Computed values

With r²SCAN+rVV10, we obtain for triclinic Nb2Se9 in P-1, no. 2 a vibrational entropy (50 K) of 59 J/(mol K), a vibrational entropy (100 K) of 152 J/(mol K), a vibrational entropy (200 K) of 297 J/(mol K), a vibrational entropy (298 K) of 397 J/(mol K), a vibrational entropy (600 K) of 582 J/(mol K) and a vibrational entropy (1000 K) of 720 J/(mol K).

With r²SCAN, we obtain for orthorhombic AlGaZnO4 in Imma, no. 74 a vibrational entropy (50 K) of 3.5 J/(mol K), a vibrational entropy (100 K) of 18.9 J/(mol K), a vibrational entropy (200 K) of 62.3 J/(mol K), a vibrational entropy (298 K) of 105.7 J/(mol K), a vibrational entropy (600 K) of 207.2 J/(mol K) and a vibrational entropy (1000 K) of 291.2 J/(mol K).

With r²SCAN, we obtain for orthorhombic ZnK2Ge2O6 in C2221, no. 20 a vibrational entropy (50 K) of 31 J/(mol K), a vibrational entropy (100 K) of 90 J/(mol K), a vibrational entropy (200 K) of 192 J/(mol K), a vibrational entropy (298 K) of 271 J/(mol K), a vibrational entropy (600 K) of 436 J/(mol K) and a vibrational entropy (1000 K) of 570 J/(mol K).

Calculations on Fe4O5 in Cmcm with r²SCAN+U yield a vibrational entropy (50 K) of 6.3 J/(mol K), a vibrational entropy (100 K) of 36.0 J/(mol K), a vibrational entropy (200 K) of 110.7 J/(mol K), a vibrational entropy (298 K) of 176.4 J/(mol K), a vibrational entropy (600 K) of 315.0 J/(mol K) and a vibrational entropy (1000 K) of 425.7 J/(mol K).

With r²SCAN+rVV10, we obtain for tetragonal CdLi2I4 in I-4, no. 82 a vibrational entropy (50 K) of 82.6 J/(mol K), a vibrational entropy (100 K) of 157.5 J/(mol K), a vibrational entropy (200 K) of 256.2 J/(mol K), a vibrational entropy (298 K) of 320.6 J/(mol K), a vibrational entropy (600 K) of 438.9 J/(mol K) and a vibrational entropy (1000 K) of 527.8 J/(mol K).

With r²SCAN+U, we obtain for NiV2Te2O10 in P-1 a vibrational entropy (50 K) of 16 J/(mol K), a vibrational entropy (100 K) of 66 J/(mol K), a vibrational entropy (200 K) of 180 J/(mol K), a vibrational entropy (298 K) of 279 J/(mol K), a vibrational entropy (600 K) of 499 J/(mol K) and a vibrational entropy (1000 K) of 680 J/(mol K).

Calculations on Tl2AcPu3O12 in R-3m with r²SCAN yield a vibrational entropy (50 K) of 95 J/(mol K), a vibrational entropy (100 K) of 207 J/(mol K), a vibrational entropy (200 K) of 392 J/(mol K), a vibrational entropy (298 K) of 531 J/(mol K), a vibrational entropy (600 K) of 814 J/(mol K) and a vibrational entropy (1000 K) of 1035 J/(mol K).

With r²SCAN, we obtain for 6H-TcBaO3 in P63/mmc, no. 194 a vibrational entropy (50 K) of 8.5 J/(mol K), a vibrational entropy (100 K) of 31.0 J/(mol K), a vibrational entropy (200 K) of 76.5 J/(mol K), a vibrational entropy (298 K) of 113.5 J/(mol K), a vibrational entropy (600 K) of 190.5 J/(mol K) and a vibrational entropy (1000 K) of 251.5 J/(mol K).

With r²SCAN+rVV10, we obtain for Cs2HgSe2 in Pbam a vibrational entropy (50 K) of 75.5 J/(mol K), a vibrational entropy (100 K) of 143.5 J/(mol K), a vibrational entropy (200 K) of 223.0 J/(mol K), a vibrational entropy (298 K) of 271.0 J/(mol K), a vibrational entropy (600 K) of 357.5 J/(mol K) and a vibrational entropy (1000 K) of 421.0 J/(mol K).

With r²SCAN+U, we obtain for orthorhombic Mn2Ba4O7 in Cmce, no. 64 a vibrational entropy (50 K) of 29 J/(mol K), a vibrational entropy (100 K) of 99 J/(mol K), a vibrational entropy (200 K) of 233 J/(mol K), a vibrational entropy (298 K) of 335 J/(mol K), a vibrational entropy (600 K) of 543 J/(mol K) and a vibrational entropy (1000 K) of 705 J/(mol K).

Calculations on trigonal PdBaTeO6 in P312, no. 149 with r²SCAN yield a vibrational entropy (50 K) of 17.1 J/(mol K), a vibrational entropy (100 K) of 52.2 J/(mol K), a vibrational entropy (200 K) of 120.6 J/(mol K), a vibrational entropy (298 K) of 180.0 J/(mol K), a vibrational entropy (600 K) of 312.3 J/(mol K) and a vibrational entropy (1000 K) of 421.2 J/(mol K).

Calculations on monoclinic Y4Te2SeS4 in C2/m, no. 12 with r²SCAN+rVV10 yield a vibrational entropy (50 K) of 48 J/(mol K), a vibrational entropy (100 K) of 138 J/(mol K), a vibrational entropy (200 K) of 283 J/(mol K), a vibrational entropy (298 K) of 382 J/(mol K), a vibrational entropy (600 K) of 566 J/(mol K) and a vibrational entropy (1000 K) of 705 J/(mol K).

Calculations on hexagonal ErCoC6N6 in P63/mmc, no. 194 with r²SCAN yield a vibrational entropy (50 K) of 27 J/(mol K), a vibrational entropy (100 K) of 83 J/(mol K), a vibrational entropy (200 K) of 188 J/(mol K), a vibrational entropy (298 K) of 274 J/(mol K), a vibrational entropy (600 K) of 459 J/(mol K) and a vibrational entropy (1000 K) of 615 J/(mol K).

With r²SCAN, we obtain for L12 Rh3Sc a vibrational entropy (50 K) of 10.0 J/(mol K), a vibrational entropy (100 K) of 41.2 J/(mol K), a vibrational entropy (200 K) of 95.2 J/(mol K), a vibrational entropy (298 K) of 132.0 J/(mol K), a vibrational entropy (600 K) of 199.6 J/(mol K) and a vibrational entropy (1000 K) of 250.0 J/(mol K).

With r²SCAN, we obtain for hexagonal Ca3La3B5O15 in P63mc, no. 186 a vibrational entropy (50 K) of 23 J/(mol K), a vibrational entropy (100 K) of 109 J/(mol K), a vibrational entropy (200 K) of 296 J/(mol K), a vibrational entropy (298 K) of 452 J/(mol K), a vibrational entropy (600 K) of 801 J/(mol K) and a vibrational entropy (1000 K) of 1102 J/(mol K).

Calculations on tetradymite-type Sb2Te2Se with r²SCAN+rVV10 yield a vibrational entropy (50 K) of 44.5 J/(mol K), a vibrational entropy (100 K) of 106.5 J/(mol K), a vibrational entropy (200 K) of 185.5 J/(mol K), a vibrational entropy (298 K) of 233.5 J/(mol K), a vibrational entropy (600 K) of 320.0 J/(mol K) and a vibrational entropy (1000 K) of 383.5 J/(mol K).

Calculations on orthorhombic Pd2V in Immm, no. 71 with r²SCAN yield a vibrational entropy (50 K) of 7.2 J/(mol K), a vibrational entropy (100 K) of 30.0 J/(mol K), a vibrational entropy (200 K) of 70.2 J/(mol K), a vibrational entropy (298 K) of 97.8 J/(mol K), a vibrational entropy (600 K) of 148.5 J/(mol K) and a vibrational entropy (1000 K) of 186.3 J/(mol K).

With r²SCAN, we obtain for monoclinic SnAg3P7 in P21/m, no. 11 a vibrational entropy (50 K) of 40 J/(mol K), a vibrational entropy (100 K) of 111 J/(mol K), a vibrational entropy (200 K) of 232 J/(mol K), a vibrational entropy (298 K) of 323 J/(mol K), a vibrational entropy (600 K) of 502 J/(mol K) and a vibrational entropy (1000 K) of 639 J/(mol K).

With r²SCAN, we obtain for monoclinic CsSiP2O7F in P21, no. 4 a vibrational entropy (50 K) of 25 J/(mol K), a vibrational entropy (100 K) of 62 J/(mol K), a vibrational entropy (200 K) of 136 J/(mol K), a vibrational entropy (298 K) of 202 J/(mol K), a vibrational entropy (600 K) of 359 J/(mol K) and a vibrational entropy (1000 K) of 497 J/(mol K).

With r²SCAN+rVV10, we obtain for RbEu2Br5 in I4/mcm a vibrational entropy (50 K) of 76.8 J/(mol K), a vibrational entropy (100 K) of 179.2 J/(mol K), a vibrational entropy (200 K) of 307.2 J/(mol K), a vibrational entropy (298 K) of 384.8 J/(mol K), a vibrational entropy (600 K) of 522.4 J/(mol K) and a vibrational entropy (1000 K) of 624.8 J/(mol K).

Calculations on orthorhombic In4NiLa in Cmcm, no. 63 with r²SCAN yield a vibrational entropy (50 K) of 40.8 J/(mol K), a vibrational entropy (100 K) of 109.2 J/(mol K), a vibrational entropy (200 K) of 200.4 J/(mol K), a vibrational entropy (298 K) of 258.0 J/(mol K), a vibrational entropy (600 K) of 361.2 J/(mol K) and a vibrational entropy (1000 K) of 437.4 J/(mol K).

With r²SCAN, we obtain for trigonal PtCaSbO6 in P-31c, no. 163 a vibrational entropy (50 K) of 12.6 J/(mol K), a vibrational entropy (100 K) of 43.2 J/(mol K), a vibrational entropy (200 K) of 111.6 J/(mol K), a vibrational entropy (298 K) of 171.9 J/(mol K), a vibrational entropy (600 K) of 306.0 J/(mol K) and a vibrational entropy (1000 K) of 414.9 J/(mol K).

With r²SCAN, we obtain for monoclinic CuNa2F4 in P21/c, no. 14 a vibrational entropy (50 K) of 11.2 J/(mol K), a vibrational entropy (100 K) of 46.9 J/(mol K), a vibrational entropy (200 K) of 121.1 J/(mol K), a vibrational entropy (298 K) of 179.2 J/(mol K), a vibrational entropy (600 K) of 292.6 J/(mol K) and a vibrational entropy (1000 K) of 379.4 J/(mol K).

With r²SCAN, we obtain for double perovskite ReInSr2O6 a vibrational entropy (50 K) of 18 J/(mol K), a vibrational entropy (100 K) of 67 J/(mol K), a vibrational entropy (200 K) of 163 J/(mol K), a vibrational entropy (298 K) of 239 J/(mol K), a vibrational entropy (600 K) of 395 J/(mol K) and a vibrational entropy (1000 K) of 518 J/(mol K).

With r²SCAN, we obtain for hexagonal InCuY in P-62m, no. 189 a vibrational entropy (50 K) of 13.8 J/(mol K), a vibrational entropy (100 K) of 44.7 J/(mol K), a vibrational entropy (200 K) of 89.1 J/(mol K), a vibrational entropy (298 K) of 117.6 J/(mol K), a vibrational entropy (600 K) of 169.2 J/(mol K) and a vibrational entropy (1000 K) of 207.0 J/(mol K).

Calculations on cubic SnCoNb in F-43m, no. 216 with r²SCAN yield a vibrational entropy (50 K) of 5.4 J/(mol K), a vibrational entropy (100 K) of 24.0 J/(mol K), a vibrational entropy (200 K) of 60.9 J/(mol K), a vibrational entropy (298 K) of 87.3 J/(mol K), a vibrational entropy (600 K) of 137.4 J/(mol K) and a vibrational entropy (1000 K) of 175.2 J/(mol K).

With r²SCAN, we obtain for NaCa2Al2(PO4)2(OH)F4·2H2O in P21/m a vibrational entropy (50 K) of 16 J/(mol K), a vibrational entropy (100 K) of 76 J/(mol K), a vibrational entropy (200 K) of 235 J/(mol K), a vibrational entropy (298 K) of 378 J/(mol K), a vibrational entropy (600 K) of 713 J/(mol K) and a vibrational entropy (1000 K) of 1007 J/(mol K).

With r²SCAN, we obtain for orthorhombic LaO3 in Cmcm, no. 63 a vibrational entropy (100 K) of 26.8 J/(mol K), a vibrational entropy (200 K) of 65.2 J/(mol K), a vibrational entropy (298 K) of 95.6 J/(mol K), a vibrational entropy (600 K) of 156.8 J/(mol K) and a vibrational entropy (1000 K) of 205.6 J/(mol K).

With r²SCAN, we obtain for calcium ferrite-type CaAl2O4 in Pnma, no. 62 a vibrational entropy (50 K) of 1.4 J/(mol K), a vibrational entropy (100 K) of 9.1 J/(mol K), a vibrational entropy (200 K) of 46.2 J/(mol K), a vibrational entropy (298 K) of 86.8 J/(mol K), a vibrational entropy (600 K) of 186.2 J/(mol K) and a vibrational entropy (1000 K) of 270.2 J/(mol K). As measured, CaAl2O4 (orthorhombic) has a standard entropy of 114 J/(mol K).

Calculations on orthorhombic Co3V2O8 (cobalt orthovanadate) in Cmc21, no. 36 with r²SCAN+U yield a vibrational entropy (50 K) of 10 J/(mol K), a vibrational entropy (100 K) of 49 J/(mol K), a vibrational entropy (200 K) of 150 J/(mol K), a vibrational entropy (298 K) of 238 J/(mol K), a vibrational entropy (600 K) of 429 J/(mol K) and a vibrational entropy (1000 K) of 586 J/(mol K).

Calculations on rhombohedral SmNaTe2 in R-3m, no. 166 with r²SCAN+rVV10 yield a vibrational entropy (50 K) of 29.6 J/(mol K), a vibrational entropy (100 K) of 76.8 J/(mol K), a vibrational entropy (200 K) of 138.8 J/(mol K), a vibrational entropy (298 K) of 177.2 J/(mol K), a vibrational entropy (600 K) of 246.4 J/(mol K) and a vibrational entropy (1000 K) of 296.8 J/(mol K).

With r²SCAN, we obtain for rhombohedral LiNbF6 (lithium hexafluoroniobate) in R-3, no. 148 a vibrational entropy (50 K) of 20.0 J/(mol K), a vibrational entropy (100 K) of 61.6 J/(mol K), a vibrational entropy (200 K) of 138.4 J/(mol K), a vibrational entropy (298 K) of 198.4 J/(mol K), a vibrational entropy (600 K) of 322.4 J/(mol K) and a vibrational entropy (1000 K) of 420.8 J/(mol K).